* tetragonal BaLa3SnSb (space group P4/nmm, tetragonal): PBE volume of the conventional unit cell 437.2 Å³, number of formula units Z 2
* trigonal Cd3Zn5S8 (space group P3m1, trigonal): SevenNet-l3i5 (machine-learned potential) volume of the conventional unit cell (16 atoms) 358.2 Å³
* orthorhombic K2AuAs (space group Cmcm, orthorhombic): vdW-DF3-opt2 volume of the conventional unit cell 461.4 Å³, number of formula units Z 4, volume per atom 28.84 Å³
* orthorhombic LaPtAl2 (space group Cmcm, orthorhombic): PBEsol volume of the conventional unit cell (Z = 4) 338.9 Å³
* rhombohedral SnGeTe2 (space group R-3m, rhombohedral): SevenNet-l3i5 (machine-learned potential) volume of the conventional unit cell (hexagonal axes, 12 atoms) 360.3 Å³
* tetragonal LiTlSe2 (space group I-42d, tetragonal): r2SCAN volume of the conventional unit cell (Z = 4) 437.6 Å³
* tetragonal MgPd5Au2 (space group I4/mmm, tetragonal): r2SCAN volume of the conventional unit cell 250.1 Å³, number of atoms in the cell 16, volume per atom 15.63 Å³
* zinc-blende ZnSe (space group F-43m, cubic): AFQMC volume of the conventional unit cell 181.6 Å³, number of atoms in the cell 8
* orthorhombic LiBaSb (space group Pnma, orthorhombic): r²SCAN+rVV10 volume of the conventional unit cell 366.0 Å³, number of atoms in the cell 12
* Li2MgGe2Te4 (space group R-3m): r²SCAN+rVV10 volume of the conventional unit cell (hexagonal axes) 679.6 Å³, number of atoms in the cell 27, volume per atom 25.17 Å³
* monoclinic ScBiS2 (space group C2/c, monoclinic): SevenNet-0 (machine-learned potential) volume of the conventional unit cell 387.6 Å³, number of atoms in the cell 16
* rhombohedral RbKCl2 (space group R-3m, rhombohedral): PBEsol volume of the conventional unit cell (hexagonal axes) 392.4 Å³, number of formula units Z 3
* tetragonal VIr3 (space group I4/mmm, tetragonal): r²SCAN+rVV10 volume of the conventional unit cell 109.9 Å³, number of formula units Z 2
* Ta4GeAs3 (space group Pmm2): r2SCAN volume of the conventional unit cell 139.4 Å³, number of atoms in the cell 8, volume per atom 17.43 Å³
* orthorhombic ZrV4B2 (space group Cmmm, orthorhombic): r2SCAN volume of the conventional unit cell (14 atoms) 170.1 Å³
* monoclinic C2CuN2Se2 (space group C2/m, monoclinic): r²SCAN+D3(BJ)-ATM volume of the conventional unit cell (Z = 2) 249.9 Å³
* tetragonal Ag3BiTe4 (space group I-42m, tetragonal): vdW-DF-cx volume of the conventional unit cell (Z = 2) 547.6 Å³
* tetragonal BaZnAg3 (space group I4mm, tetragonal): HISS volume of the conventional unit cell 249.4 Å³, number of atoms in the cell 10
* monoclinic Ge2SnTe4 (space group C2/m, monoclinic): rev-vdW-DF2 volume of the conventional unit cell 440.2 Å³, number of atoms in the cell 14, volume per atom 31.44 Å³
* TiGe (space group F-43m): PBEsol volume of the conventional unit cell 191.2 Å³, number of atoms in the cell 8
* orthorhombic YCu6Ga6 (space group Immm, orthorhombic): r2SCAN volume of the conventional unit cell (Z = 2) 371.8 Å³
* hexagonal GdZnIn (space group P63/mmc, hexagonal): r2SCAN volume of the conventional unit cell (6 atoms) 137.5 Å³
* rhombohedral BiSbSTe2 (space group R3m, rhombohedral): LDA volume of the conventional unit cell (hexagonal axes) 428.8 Å³, number of atoms in the cell 15
* cubic Nb3S (space group Pm-3n, cubic): r2SCAN volume of the conventional unit cell 129.1 Å³, number of formula units Z 2, volume per atom 16.14 Å³
* CuS2C2O6F6 (space group P-1): r²SCAN+D4 volume of the conventional unit cell (Z = 1) 212.3 Å³, volume per atom 12.49 Å³
* tetragonal Ru4CuAl3 (space group P4/mmm, tetragonal): PBEsol volume of the conventional unit cell (Z = 1) 104.0 Å³
* tetragonal MnGe2 (space group I4/mcm, tetragonal): r2SCAN volume of the conventional unit cell 179.6 Å³, number of atoms in the cell 12
* hexagonal LiZn5 (space group P-62m, hexagonal): PBE volume of the conventional unit cell 87.62 Å³, number of atoms in the cell 6
* trigonal Rb3Zn2MnF9 (space group P-3m1, trigonal): r²SCAN+U volume of the conventional unit cell 214.5 Å³, number of atoms in the cell 15
* trigonal InGa2P2Bi (space group P3m1, trigonal): PET-OMAD-S (machine-learned potential) volume of the conventional unit cell (Z = 1) 152.2 Å³
* orthorhombic Cu2Al (space group Cmcm, orthorhombic): r2SCAN volume of the conventional unit cell (12 atoms) 147.8 Å³
* tetragonal Ti7Cr (space group I4/mmm, tetragonal): HSE12s volume of the conventional unit cell 262.6 Å³, number of atoms in the cell 16